DFT-r2SCAN run on Y3Ag2Zn4 (C2/m) finished: elastic constant C11 = 115 GPa, elastic constant C12 = 58.8 GPa, elastic constant C13 = 49.3 GPa, elastic constant C22 = 138 GPa, elastic constant C23 = 59.9 GPa, elastic constant C33 = 105 GPa
r2SCAN+rVV10 run on SrPu2S4 (Cmcm) finished: magnetization M = 0.0 μ_B/atom
DFT-r2SCAN run on Fe2PS3 (Pm) finished: partial DOS of Fe 3d states at E_F per eV and Fe atom = 0.15, partial DOS of P 3p states at E_F per eV and P atom = 0.061, partial DOS of S 3p states at E_F per eV and S atom = 0.063
DFT-HSE06 run on Ni2ZnSb (Fm-3m) (remark: without LO-TO splitting) finished: top zone-centre optical mode = 176 cm^-1
DFT-HSE06 run on In2Ga3P2As3 (R3m) (remark: doubtful: it includes the strain energy of another functional's geometry) finished: formation energy per atom = -0.4 eV atom⁻¹
DFT-r2SCAN run on Hf2TiNi3PdAs4 (Pm) finished: incompressibility = 145 GPa
r2SCAN+rVV10 run on K7O2I2Cl (I4/mmm) finished: V/N = 30 Å^3/atom
DFT-HSE06 run on quartz (SiO2) (P3_221), As at the Si position complexed with a Si vacancy (remark: As_Si–v_Si(-3) may not be converged) finished: metastable E(−2/−3) - E_VBM = 5.09 eV, metastable E_CBM - E(−2/−3) = 2.69 eV, metastable E(−3/−4) - E_VBM = 7.31 eV, metastable E_CBM - E(−3/−4) = 0.47 eV
DFT-r2SCAN run on SrScO(BO3) (Pnma), at 600 K finished: κ_lat = 2.8 W m-1 K-1, κ_L (isotopically pure) = 2.9 W m-1 K-1, lattice thermal conductivity of a polycrystal with 100 nm grains = 2.5 W m-1 K-1, lattice thermal diffusivity α_L = 0.96 mm²/s, volumetric specific heat at constant volume = 2.91 MJ/(m³ K), mode-heat-capacity-weighted average anharmonic linewidth as a percentage of frequency = 4.5
DFT-r2SCAN run on Ag5Au6Zn (C2/m) finished: perceptual lightness L* = 93, CIELAB a* = -6, b* (CIELAB color) = 35, CIELAB chroma C* = 35
r2SCAN+U run on BiCr2TiO8 (Cmmm) finished: Cr spin moment magnitude (with SOC) = 2.16 Bohr magnetons, total spin mag. moment incl. SO coupling = 5.00 μB per formula unit
DFT-HSE06 run on scheelite GdVO4 finished: optical dielectric constant = 4.40, refractive index (RI) = 2.10, birefringence δ = 0.080, reflectance in the transparent region below the gap = 0.126, electronic polarizability volume = 9.27 Å³ per formula unit
r2SCAN+rVV10, from the optical spectrum run on LiMg3Pd2AgSn3 (P3m1) finished: free-carrier plasma frequency ω_p = 6.18 eV
r2SCAN+rVV10 run on VSe2 (R-3m) finished: theoretical density = 5.51 g cm⁻³
HISS run on CaOs2Al3 (P4/mmm) finished: incompressibility = 123 GPa
DFT-PBEsol run on Sr2Pd4As3Sb (P-4m2) finished: mean density of states in a window of roughly ±0.4 eV centred on E_F = 0.493 states/eV per atom